Calculations on Ca₄LiB₃N₆ (space group No. 229) with PBEsol yield a minimum optical phonon frequency ω_min at the Γ point (imaginary modes negative) of 138.8 1/cm, a directionally averaged lattice thermal conductivity κ_L at 300 K of 4.547 W m-1 K-1 and an isotopically pure lattice thermal conductivity κ_pure at 300 K, averaged over x, y and z of 4.593 W m-1 K-1.
With PBEsol, we obtain for W₄ZrSc (space group No. 216) a minimum optical phonon frequency ω_min at the Γ point (imaginary modes negative) of 130.5 1/cm.
With MACE-MPA-0 (machine-learned potential), we obtain for NbScSr₂O₆ (space group No. 87) a minimum optical phonon frequency ω_min at the Γ point (imaginary modes negative) of -63.65 1/cm.
Calculations on pyrochlore V₂Lu₂O₇ (at p = 3 GPa) with MACE-MPA-0 (machine-learned potential) yield a minimum optical phonon frequency ω_min at the Γ point (imaginary modes negative) of 54.82 1/cm.
Calculations on CaRu3SnGe (space group P-6m2) with PBEsol yield a minimum optical phonon frequency ω_min at the Γ point (imaginary modes negative) of -144.1 1/cm.
With PET-OMAD-S (machine-learned potential), we obtain for ordered Sc₀.₅Al₀.₅N (space group No. 166) (at p = 5 GPa) a minimum optical phonon frequency ω_min at the Γ point (imaginary modes negative) of 225.5 1/cm, a directionally averaged lattice thermal conductivity κ_L at 300 K of 28.26 W m-1 K-1, a κ_L perpendicular to c at 300 K of 29.00 W m-1 K-1, a c-axis κ_lat at 300 K of 26.78 W m-1 K-1 and an isotopically pure lattice thermal conductivity κ_pure at 300 K, averaged over x, y and z of 28.26 W m-1 K-1.
With r2SCAN, we obtain for MnCuScGe₂ (space group No. 119) (using the YCuMnGe₂ cell parameters) a minimum optical phonon frequency ω_min at the Γ point (imaginary modes negative) of 75.35 1/cm.
Calculations on GaRh₇ (space group No. 225) (+2.4% strain along [001], no Poisson relaxation) with HSE06 yield a minimum optical phonon frequency ω_min at the Γ point (imaginary modes negative) of 110.2 1/cm.
Calculations on Au₃BaSi (space group No. 160) with HSE06 yield a minimum optical phonon frequency ω_min at the Γ point (imaginary modes negative) of 34.86 1/cm.
With PBEsol, we obtain for CuLaS₂ (space group No. 156) (shear strain of +2.25% between the [0001] and [11̄00] directions) a minimum optical phonon frequency ω_min at the Γ point (imaginary modes negative) of 73.21 1/cm.
With LDA, we obtain for Ga2Al2P3Sb (space group C2) a minimum optical phonon frequency ω_min at the Γ point (imaginary modes negative) of 91.68 1/cm.
Calculations on Zn₂MgSrGe₂ (space group No. 164) with PET-MAD-S 1.6 (machine-learned potential) yield a minimum optical phonon frequency ω_min at the Γ point (imaginary modes negative) of 68.90 1/cm.
With PET-MAD-S 1.6 (machine-learned potential), we obtain for BaGeAs (space group No. 187) a minimum optical phonon frequency ω_min at the Γ point (imaginary modes negative) of -81.92 1/cm.
With r2SCAN, we obtain for ZnK₂RbCsAs₂ (space group No. 160) a minimum optical phonon frequency ω_min at the Γ point (imaginary modes negative) of 28.56 1/cm.
With HSE06, we obtain for Ti₂CSi MAX phase (biaxially strained by +1% in the (0001) plane) a minimum optical phonon frequency ω_min at the Γ point (imaginary modes negative) of 122.0 1/cm.
Calculations on SnSrBa (space group No. 129) with PET-OMat-S (machine-learned potential) yield a minimum optical phonon frequency ω_min at the Γ point (imaginary modes negative) of 40.03 1/cm.
With rev-vdW-DF2, we obtain for 3R-MoSe₂ (-0.75% [112̄0] uniaxial strain) a minimum optical phonon frequency ω_min at the Γ point (imaginary modes negative) of 165.1 1/cm.
Calculations on MgLaCu2Zn2 (space group P-3m1) (on the lattice of MgLaAu2Zn2) with HSE06 yield a minimum optical phonon frequency ω_min at the Γ point (imaginary modes negative) of 67.62 1/cm.
Calculations on Zr₂As (space group No. 139) (+1% [001] uniaxial strain) with PBEsol yield a minimum optical phonon frequency ω_min at the Γ point (imaginary modes negative) of 96.38 1/cm.
Calculations on Co2FeSi (space group Fm-3m) with AM05 yield a minimum optical phonon frequency ω_min at the Γ point (imaginary modes negative) of 222.3 1/cm.
Calculations on Ba₄O₃ (space group No. 215) ((111)-plane biaxial strain: +3.6%, cell clamped out of plane) with PBEsol yield a minimum optical phonon frequency ω_min at the Γ point (imaginary modes negative) of 79.15 1/cm.
Calculations on B2 AlCo (space group No. 221) (biaxially strained by +3% in the (111) plane) with r2SCAN yield a minimum optical phonon frequency ω_min at the Γ point (imaginary modes negative) of 299.7 1/cm.
With MACE-MPA-0 (machine-learned potential), we obtain for Al₂Ir₂FeMnTa₂ (space group No. 115) a minimum optical phonon frequency ω_min at the Γ point (imaginary modes negative) of 85.97 1/cm.
Calculations on Hg₅CdS₂Se₄ (space group No. 1) (biaxially strained by +1% in the (001) plane) with optPBE-vdW yield a minimum optical phonon frequency ω_min at the Γ point (imaginary modes negative) of 17.07 1/cm.